With DFT (r2SCAN), we obtain for Co₆₅Zr₁₅Fe₁₄B₆ glass (remark: a learned potential made the glass) a density of 8.10 g/cm³.
Calculations on tetragonal FeCo₄Al₃ (P4/mmm) with DFT (r2SCAN) yield a density of 6.77 g/cm³, an energy above competing phases of 30 meV/atom, a cohesive energy of 4.73 eV/atom and a states at Fermi level of 0.27 per eV per atom.
With DFT (r2SCAN), we obtain for orthorhombic HfSi₃ (Pmma) a density of 6.04 g/cm³, an energy above competing phases of 55 meV/atom, a cohesive energy of 5.47 eV/atom and a states at Fermi level of 0.15 per eV per atom.
Calculations on PtHg4 (Im-3m) with DFT (r2SCAN) yield a density of 13.38 g/cm³, an energy above competing phases of -87 meV/atom, a cohesive energy of 1.65 eV/atom and a states at Fermi level of 0.21 per eV per atom.